Simulation summary

- Sr2PbO3 [Immm]: r2SCAN+rVV10 cell volume (Z = 2) 205.3 Å³